Ir2Hf2Y [Fmmm] by r2SCAN+SOC → theoretical energy gap 0.00 eV
CoSrF4 [I41/a] by HSE06 → theoretical energy gap 5.66 eV
CrAsS [P213] by HSE06 → theoretical energy gap 1.82 eV
IrPtSn2 [Pmma] by r2SCAN → theoretical energy gap 0.00 eV
C7H12ClNO3S [P-1] by HSE06 → theoretical energy gap 4.21 eV
Al2Sc3N5 [R-3m], biaxial ε∥ = +2%, (0001) plane by SCAN → theoretical energy gap 0.86 eV
ULi4O5 [I4/m] by HSE06 → theoretical energy gap 4.04 eV
LiAlSiS4 [I-4] by DD-RSH-CAM → theoretical energy gap 5.27 eV
CoFe4B2P [I4/mcm] by r2SCAN → theoretical energy gap 0.00 eV
BaCu2GeSeS3 [P1] by HSE06 → theoretical energy gap 1.60 eV
Al4Sb3Se [Pmm2] by HSE06 → theoretical energy gap 0.00 eV
Ga7Hf [Fm-3m] by r2SCAN+SOC → theoretical energy gap 0.00 eV
La2O2Te (lanthanum oxytelluride) [I4/mmm], r²SCAN-relaxed geometry by B3LYP → theoretical energy gap 3.31 eV
CoPS (cobalt phosphosulfide) [Pmn21] by HSE06 → theoretical energy gap 1.18 eV; vs experimental value: CoPS (pyrite-type derivative, tetragonal): band gap = 0.4 eV (298 K)
HgAg2Yb3Ge3 [Imm2] by HSE12s → theoretical energy gap 0.00 eV
NdSbO4 (neodymium orthoantimonate) [P21/c] by r2SCAN (remark: 4f levels left out) → theoretical energy gap 3.13 eV
anorpiment (As2S3) [P-1] by HSEsol → theoretical energy gap 2.59 eV; vs experimental value: As2S3 (amorphous): optical gap = 2.32 eV (Tauc plot)
BaCo2(AsO4)2 [R-3] by GW (G0W0 from r2SCAN) → theoretical energy gap 3.09 eV
AuLiS [Fddd] by HSE06 → theoretical energy gap 2.22 eV
Ga2Mg2S5 [P-3m1], ε_biax = +2% in the (0001) plane, all other strains zero by sX-LDA → theoretical energy gap 1.81 eV
TaSmNaKO5 [P4/nmm] by GW (G0W0 from r2SCAN) (remark: 4f levels left out) → theoretical energy gap 5.85 eV
Sn2UF8 [C2/m] by HSE06 → theoretical energy gap 3.51 eV
C10H9NO6Zn [P-1] by HSE06 → theoretical energy gap 4.61 eV
Bi2In2Te3S3 [Pm] by sX-LDA → theoretical energy gap 0.74 eV